Calculated properties

Fe3Ni12Ru (No. 123)
functional: r2SCAN
energy above hull: 28 meV/atom
cohesive energy: 4.83 eV/atom
states at Fermi level: 0.69 per eV per atom
unenhanced Sommerfeld coefficient: 26.1 mJ/(mol K²)
density: 9.13 g/cm³

AcFN2Np (No. 129)
functional: r2SCAN
energy above hull: 25 meV/atom
cohesive energy: 5.99 eV/atom
states at Fermi level: 0.13 per eV per atom
unenhanced Sommerfeld coefficient: 1.50 mJ/(mol K²)
density: 10.49 g/cm³
formation energy with spin-orbit coupling: -2.325 eV/atom

Cu7Rh3 (No. 12)
functional: r2SCAN
energy above hull: 55 meV/atom
cohesive energy: 4.30 eV/atom
states at Fermi level: 0.94 per eV per atom
unenhanced Sommerfeld coefficient: 22.1 mJ/(mol K²)
density: 10.2 g/cm³

S3Sc6Sn (No. 11)
functional: r2SCAN
energy above hull: 92 meV/atom
cohesive energy: 5.01 eV/atom
states at Fermi level: 0.51 per eV per atom
unenhanced Sommerfeld coefficient: 12.1 mJ/(mol K²)
density: 3.92 g/cm³
formation energy with spin-orbit coupling: -1.386 eV/atom

Ba8Sn2Zn (No. 12)
functional: r2SCAN
energy above hull: 42 meV/atom
cohesive energy: 2.63 eV/atom
states at Fermi level: 0.37 per eV per atom
unenhanced Sommerfeld coefficient: 9.6 mJ/(mol K²)
density: 4.60 g/cm³
formation energy with spin-orbit coupling: -0.419 eV/atom

AuCuNNi2 (No. 123)
functional: r2SCAN
energy above hull: 18 meV/atom
cohesive energy: 4.31 eV/atom
states at Fermi level: 0.49 per eV per atom
unenhanced Sommerfeld coefficient: 5.80 mJ/(mol K²)
density: 11.61 g/cm³
formation energy with spin-orbit coupling: -0.027 eV/atom

S4Se3SiY8 (No. 166)
functional: r2SCAN
energy above hull: 11 meV/atom
cohesive energy: 5.61 eV/atom
states at Fermi level: 0.38 per eV per atom
unenhanced Sommerfeld coefficient: 14.6 mJ/(mol K²)
density: 5.05 g/cm³

PSi6V10 (No. 162)
functional: r2SCAN
energy above hull: 0.0 meV/atom
cohesive energy: 5.26 eV/atom
states at Fermi level: 0.63 per eV per atom
unenhanced Sommerfeld coefficient: 25.3 mJ/(mol K²)
density: 5.38 g/cm³

InNp3Rb4S8 (No. 166)
functional: r²SCAN+rVV10
energy above hull: 40 meV/atom
cohesive energy: 4.53 eV/atom
states at Fermi level: 0.16 per eV per atom
unenhanced Sommerfeld coefficient: 6.1 mJ/(mol K²)
density: 5.29 g/cm³
formation energy with spin-orbit coupling: -1.658 eV/atom

K2P2Pd (No. 63)
functional: r²SCAN+rVV10
isochoric heat capacity (50 K): 46.0 J/(mol K)
isochoric heat capacity (100 K): 82.0 J/(mol K)
isochoric heat capacity (200 K): 108.0 J/(mol K)
isochoric heat capacity (298 K): 116.0 J/(mol K)
isochoric heat capacity (600 K): 122.5 J/(mol K)
isochoric heat capacity (1000 K): 124.0 J/(mol K)

amorphous Hf68Zr17Al10Si5 oxide
functional: r²SCAN+rVV10
remark: a learned potential made the glass
vibrational entropy at 300 K: 2.29 k_B per atom
zero-point energy: 71.6 meV/atom

BrCs2CuI3 (No. 71)
functional: r²SCAN+rVV10
energy above hull: 55 meV/atom
cohesive energy: 2.78 eV/atom
states at Fermi level: 0.32 per eV per atom
unenhanced Sommerfeld coefficient: 5.25 mJ/(mol K²)
density: 4.72 g/cm³
formation energy with spin-orbit coupling: -1.124 eV/atom

AuMgPdTi (No. 216)
functional: PBEsol+DMFT
electronic heat capacity coefficient γ: 9.796 mJ/(mol K²)

Cl6MnRb2Tl (No. 2)
functional: r²SCAN+U+rVV10
energy above hull: 47 meV/atom
states at Fermi level: 0.12 per eV per atom
unenhanced Sommerfeld coefficient: 2.8 mJ/(mol K²)
density: 3.75 g/cm³
formation energy with spin-orbit coupling: -1.672 eV/atom

La2Au5Zn5 (Pmmm)
functional: r2SCAN
energy above hull: 30 meV/atom
cohesive energy: 3.25 eV/atom
states at Fermi level: 0.54 per eV per atom
unenhanced Sommerfeld coefficient: 15.2 mJ/(mol K²)
density: 11.3 g/cm³
formation energy with spin-orbit coupling: -0.566 eV/atom

Cu2O4PdPt (No. 10)
functional: PBEsol+DMFT
electronic heat capacity coefficient γ: 35.672 mJ/(mol K²)

MnP-type rhodium germanide (RhGe)
functional: r²SCAN, quasi-harmonic to first order, at constant pressure, with the electrons' part, if any
heat capacity at constant pressure at 300 K by r2SCAN: 48.6 J/(mol K)

Ca2Hf3O8 (No. 12)
functional: r2SCAN
vibrational entropy (50 K): 20 J/(mol K)
vibrational entropy (100 K): 66 J/(mol K)
vibrational entropy (200 K): 172 J/(mol K)
vibrational entropy (298 K): 263 J/(mol K)
vibrational entropy (600 K): 460 J/(mol K)
vibrational entropy (1000 K): 619 J/(mol K)

Al8NiPt3 (No. 221)
functional: PBEsol+DMFT
electronic heat capacity coefficient γ: 10.66 mJ/(mol K²)

β1-NiZn (P4/mmm)
functional: r²SCAN, harmonic
ratio of the lowest phonon gap's upper edge to its lower (1 if there is no gap) by r2SCAN: 1
zero-point energy by r2SCAN: 34.1 meV per atom
vibrational entropy at 298 K by r2SCAN: 60.6 J/(mol K)

Pt4Ru5 (No. 139)
functional: r2SCAN
energy above hull: 14 meV/atom
cohesive energy: 6.04 eV/atom
states at Fermi level: 0.85 per eV per atom
unenhanced Sommerfeld coefficient: 18.00 mJ/(mol K²)
density: 16.63 g/cm³
formation energy with spin-orbit coupling: -0.016 eV/atom

Ti2V4Al3 (C2/m)
functional: r2SCAN
energy above hull: 90 meV/atom
cohesive energy: 4.56 eV/atom
states at Fermi level: 0.65 per eV per atom
unenhanced Sommerfeld coefficient: 13.68 mJ/(mol K²)
density: 4.61 g/cm³

Ga8Pd3Sr3 (No. 71)
functional: r2SCAN
energy above hull: 55 meV/atom
cohesive energy: 3.50 eV/atom
states at Fermi level: 0.26 per eV per atom
unenhanced Sommerfeld coefficient: 8.7 mJ/(mol K²)
density: 6.70 g/cm³

NiRhIr2 (C2/m)
functional: r2SCAN
energy above hull: 27 meV/atom
cohesive energy: 6.08 eV/atom
states at Fermi level: 1.00 per eV per atom
unenhanced Sommerfeld coefficient: 9.44 mJ/(mol K²)
density: 16.98 g/cm³
formation energy with spin-orbit coupling: -0.009 eV/atom

AcLiSi (No. 194)
functional: r2SCAN
energy above hull: 0.0 meV/atom
cohesive energy: 3.81 eV/atom
states at Fermi level: 0.09 per eV per atom
unenhanced Sommerfeld coefficient: 0.60 mJ/(mol K²)
density: 5.63 g/cm³
formation energy with spin-orbit coupling: -0.557 eV/atom

La7Ga3 (P63mc)
functional: r2SCAN
energy above hull: 31 meV/atom
cohesive energy: 4.02 eV/atom
states at Fermi level: 0.83 per eV per atom
unenhanced Sommerfeld coefficient: 19.5 mJ/(mol K²)
density: 5.98 g/cm³

ClHoO4W (No. 12)
functional: r2SCAN
isochoric heat capacity (50 K): 37.1 J/(mol K)
isochoric heat capacity (100 K): 78.4 J/(mol K)
isochoric heat capacity (200 K): 119.0 J/(mol K)
isochoric heat capacity (298 K): 137.2 J/(mol K)
isochoric heat capacity (600 K): 161.0 J/(mol K)
isochoric heat capacity (1000 K): 169.4 J/(mol K)

cubic NbO3Sr, at 5 GPa
functional: PBEsol+DMFT
electronic heat capacity coefficient γ: 3.920 mJ/(mol K²)

InS (R-3m)
functional: r²SCAN+rVV10
vibrational entropy (50 K): 10.8 J/(mol K)
vibrational entropy (100 K): 26.2 J/(mol K)
vibrational entropy (200 K): 51.4 J/(mol K)
vibrational entropy (298 K): 69.0 J/(mol K)
vibrational entropy (600 K): 102.4 J/(mol K)
vibrational entropy (1000 K): 127.6 J/(mol K)
measured: InS (Pnnm): standard entropy 16.5 cal/(mol K) (298 K)

CeLa2N4Pu (No. 10)
functional: r2SCAN
energy above hull: 13 meV/atom
cohesive energy: 5.85 eV/atom
states at Fermi level: 0.50 per eV per atom
unenhanced Sommerfeld coefficient: 9.52 mJ/(mol K²)
density: 8.83 g/cm³
formation energy with spin-orbit coupling: -1.590 eV/atom

Al2Pt5Si (No. 55)
functional: r2SCAN
energy above hull: 100 meV/atom
cohesive energy: 5.85 eV/atom
states at Fermi level: 0.37 per eV per atom
unenhanced Sommerfeld coefficient: 6.88 mJ/(mol K²)
density: 15.13 g/cm³
formation energy with spin-orbit coupling: -0.784 eV/atom

Al2InO6Ti (No. 155)
functional: PET-MAD, harmonic, on a structure that the potential relaxed and DFT didn't
ratio of the lowest phonon gap's upper edge to its lower (1 if there is no gap) by a learned potential: 1
zero-point energy by a learned potential: 77.1 meV per atom
vibrational entropy at 298 K by a learned potential: 156 J/(mol K)